When tetragonal Sr-Zn compound Sr$_{4}$Zn [I4/mmm] is calculated with r2SCAN, the volume of the unit cell is 446.5 Å³ and the number of formula units Z is 2. We ran PBEsol on monoclinic chromium hafnium zirconium sulfide Cr$_{2}$HfZr$_{2}$S$_{8}$ [C2/m] and found that its volume of the unit cell (Z = 2) is 488.6 Å³ and its volume per atom is 18.79 Å³. We ran r2SCAN+rVV10 on YBi2SbTe6 [R-3m] and found that its volume of the unit cell (hexagonal axes, 60 atoms) is 2064 Å³. We ran PBEsol on hexagonal Mg-Ir-Rh-Ga compound Mg$_{3}$Ir$_{2}$RhGa$_{3}$ [P$\bar{6}$2m] and found that its volume of the unit cell (Z = 1) is 137.9 Å³. We ran r2SCAN on tetragonal zirconium ruthenium germanide Zr$_{2}$RuGe$_{2}$ [P4/mbm] and found that its volume of the unit cell is 174.7 Å³ and its number of atoms in the cell is 10. We ran HSE06 on M-dysprosium orthotantalate and found that its volume of the unit cell (Z = 4) is 293.0 Å³ and its volume per atom is 12.21 Å³. When tetragonal Al$_{4}$PAs$_{3}$ [P$\bar{4}$m2] is calculated with PET-MAD-S 1.6 (machine-learned potential), the volume of the unit cell is 178.5 Å³ and the number of formula units Z is 1. We ran r2SCAN on 2H-CuFeO2 [P63/mmc] and found that its volume of the unit cell is 90.56 Å³, its number of formula units Z is 2 and its volume per atom is 11.32 Å³. When monoclinic indium gallium antimonide In$_{3}$GaSb$_{4}$ [Pm] is calculated with MACE-MPA-0+D3(BJ) (machine-learned potential), the volume of the unit cell is 264.9 Å³ and the number of formula units Z is 1. We ran r2SCAN on orthorhombic strontium indium oxide [Ama2] and found that its volume of the unit cell (Z = 4) is 493.2 Å³ and its volume per atom is 17.62 Å³. We ran PBE+D3(BJ) on α-elemental tin and found that its volume of the unit cell is 284.1 Å³, its number of atoms in the cell is 8 and its volume per atom is 35.51 Å³. We ran PET-OMAD-S (machine-learned potential) on cubic palladium phosphide Pd$_{2}$P [Fm$\bar{3}$m] and found that its volume of the unit cell (12 atoms) is 179.9 Å³. We ran r2SCAN on YCoNi4 [P-6m2] and found that its volume of the unit cell is 80.40 Å³, its number of formula units Z is 1 and its volume per atom is 13.40 Å³. We ran EAM (force field) on orthorhombic Au-Cu-Al compound Au$_{6}$CuAl$_{2}$ [Fmmm] (remark: doubtful: it relaxed to a cell whose proportions differ from the given one's by over 8%) and found that its volume of the unit cell is 592.6 Å³, its number of formula units Z is 4 and its volume per atom is 16.46 Å³. We ran r2SCAN+rVV10 on Rb2PdI3Br [Amm2] and found that its volume of the unit cell is 582.0 Å³ and its number of atoms in the cell is 14. When rhombohedral HgZn$_{3}$SeTe$_{3}$ [R3m] is calculated with N12, the volume of the unit cell (hexagonal axes) is 682.8 Å³, the number of formula units Z is 3 and the volume per atom is 28.45 Å³. We ran r2SCAN on tetragonal Ra$_{2}$TeF$_{2}$ [I4/mmm] and found that its volume of the unit cell is 292.6 Å³, its number of formula units Z is 2 and its volume per atom is 29.26 Å³. When orthorhombic zinc orthosilicate [Pbam] is calculated with PBEsol, the volume of the unit cell (Z = 2) is 128.2 Å³ and the volume per atom is 9.158 Å³. When rhombohedral Pb$_{6}$ZnS$_{2}$Se$_{5}$ [R3m] is calculated with LDA, the volume of the unit cell (hexagonal axes) is 1326 Å³, the number of atoms in the cell is 42 and the volume per atom is 31.56 Å³. When triclinic Bi$_{2}$OF$_{4}$ [P$\bar{1}$] is calculated with r2SCAN+rVV10, the volume of the unit cell is 202.0 Å³, the number of formula units Z is 2 and the volume per atom is 14.43 Å³. When CeCu₂In intermetallic [Fm3̄m] is calculated with r2SCAN, the volume of the unit cell is 306.6 Å³, the number of formula units Z is 4 and the volume per atom is 19.16 Å³. When rhombohedral silver magnesium mercury fluoride Ag$_{2}$MgHgF$_{6}$ [R$\bar{3}$] is calculated with PBEsol, the volume of the unit cell (hexagonal axes) is 406.8 Å³ and the number of formula units Z is 3. When trigonal scandium lutetium oxide ScLuO$_{3}$ [P3m1] is calculated with SevenNet-l3i5+D3(BJ) (machine-learned potential), the volume of the unit cell (Z = 1) is 58.65 Å³ and the volume per atom is 11.73 Å³. We ran r2SCAN+rVV10 on LiBiCdCl6 [P312] and found that its volume of the unit cell is 218.6 Å³ and its number of atoms in the cell is 9.